RuSc2LaO6 (R3) was studied in GGA-PBEsol, where its cell volume (hexagonal axes) equals 370.8 Å³ and its number of formula units Z equals 3.